* ZnPS₃ (C2/m): rev-vdW-DF2 volume of the conventional unit cell 395.9 Å³, number of atoms in the cell 20